Simulation summary

With r²SCAN, we obtain for Nb5CrRu10B4 [P4/m] a modulus of the boron nuclear quadrupole coupling e²Qq/h of 0.121 MHz and a max. NQR freq. (B) of 0.069 MHz.
Calculations on SnPdNiLaSb [#129] with r²SCAN yield a modulus of the nickel nuclear quadrupole coupling e²Qq/h of 4.10 MHz, a max. NQR freq. (Ni) of 2.05 MHz, a main component Vzz of the EFG tensor at Sn of -13.0 ×10²¹ V/m², a tin electric field gradient (EFG) asymmetry parameter of 0.00, a main component Vzz of the EFG tensor at Sb of 2.46 ×10²¹ V/m² and an antimony electric field gradient (EFG) asymmetry parameter of 0.00.
With r²SCAN+rVV10, we obtain for SnTlAsSe3 [#11] a modulus of the arsenic nuclear quadrupole coupling e²Qq/h of 13.8 MHz and a max. NQR freq. (As) of 7.54 MHz.
Calculations on bismuth zinc titanate (Bi2ZnTiO6) [#99] with r²SCAN yield a modulus of the zinc nuclear quadrupole coupling e²Qq/h of 19.7 MHz, a max. NQR freq. (Zn) of 5.92 MHz, a main component Vzz of the EFG tensor at Ti of 0.52 ×10²¹ V/m², a titanium electric field gradient (EFG) asymmetry parameter of 0.00, a modulus of the titanium nuclear quadrupole coupling e²Qq/h of 3.12 MHz and a max. NQR freq. (Ti) of 0.668 MHz.
Calculations on CsS2IO8 [#12] with r²SCAN yield a modulus of the sulfur nuclear quadrupole coupling e²Qq/h of 9.39 MHz, a max. NQR freq. (S) of 4.84 MHz, a main component Vzz of the EFG tensor at I of -217 ×10²¹ V/m², an iodine electric field gradient (EFG) asymmetry parameter of 0.08, a modulus of the iodine nuclear quadrupole coupling e²Qq/h of 3611 MHz and a max. NQR freq. (I) of 1082 MHz.
Calculations on Cs2NaTlAs2 [Ibam] with r²SCAN+rVV10 yield a modulus of the arsenic nuclear quadrupole coupling e²Qq/h of 142 MHz and a max. NQR freq. (As) of 70.8 MHz.
Calculations on Cu2BiNaF8 [#97] with r²SCAN+U yield a modulus of the bismuth nuclear quadrupole coupling e²Qq/h of 34.0 MHz, a max. NQR freq. (Bi) of 5.67 MHz, a main component Vzz of the EFG tensor at Cu of -16.6 ×10²¹ V/m², a copper electric field gradient (EFG) asymmetry parameter of 0.04, a modulus of the copper nuclear quadrupole coupling e²Qq/h of 88.4 MHz and a max. NQR freq. (Cu) of 44.2 MHz.
With r²SCAN+rVV10, we obtain for C4H12N2O10Se2V2 [#14] a modulus of the vanadium nuclear quadrupole coupling e²Qq/h of 8.51 MHz, a max. NQR freq. (V) of 1.77 MHz, a main component Vzz of the EFG tensor at Se of -36.7 ×10²¹ V/m² and a selenium electric field gradient (EFG) asymmetry parameter of 0.26.
Calculations on SnNpTlBr6 [#163] with r²SCAN+U yield a modulus of the bromine nuclear quadrupole coupling e²Qq/h of 90.3 MHz and a max. NQR freq. (Br) of 48.1 MHz.
Calculations on HfTiC [C2/m] with r²SCAN yield a modulus of the titanium nuclear quadrupole coupling e²Qq/h of 11.7 MHz and a max. NQR freq. (Ti) of 2.40 MHz.
Calculations on In2La6Sb [#189] with r²SCAN yield a modulus of the antimony nuclear quadrupole coupling e²Qq/h of 62.9 MHz and a max. NQR freq. (Sb) of 18.9 MHz.
Calculations on ZrHf2B6 [#191] with r²SCAN yield a modulus of the zirconium nuclear quadrupole coupling e²Qq/h of 18.4 MHz, a max. NQR freq. (Zr) of 5.51 MHz, a main component Vzz of the EFG tensor at B of -0.08 ×10²¹ V/m², a boron electric field gradient (EFG) asymmetry parameter of 0.80, a modulus of the boron nuclear quadrupole coupling e²Qq/h of 0.083 MHz and a max. NQR freq. (B) of 0.046 MHz.
Calculations on Al2TiMg [#123] with r²SCAN yield a modulus of the titanium nuclear quadrupole coupling e²Qq/h of 1.47 MHz, a max. NQR freq. (Ti) of 0.315 MHz, a main component Vzz of the EFG tensor at Al of 1.85 ×10²¹ V/m², an aluminum electric field gradient (EFG) asymmetry parameter of 0.63, a modulus of the aluminum nuclear quadrupole coupling e²Qq/h of 6.55 MHz and a max. NQR freq. (Al) of 1.84 MHz.
Calculations on V2HfSr3O9 [#5] with r²SCAN+U yield a modulus of the vanadium nuclear quadrupole coupling e²Qq/h of 3.92 MHz and a max. NQR freq. (V) of 0.764 MHz.
Calculations on Au2MgSrSi [#119] with r²SCAN yield a modulus of the magnesium nuclear quadrupole coupling e²Qq/h of 4.03 MHz and a max. NQR freq. (Mg) of 1.21 MHz.
Calculations on LaSrKCl6 [#163] with r²SCAN+rVV10 yield a modulus of the strontium nuclear quadrupole coupling e²Qq/h of 17.7 MHz, a max. NQR freq. (Sr) of 2.95 MHz, a main component Vzz of the EFG tensor at La of 4.81 ×10²¹ V/m², a lanthanum electric field gradient (EFG) asymmetry parameter of 0.00, a modulus of the lanthanum nuclear quadrupole coupling e²Qq/h of 23.9 MHz and a max. NQR freq. (La) of 5.13 MHz.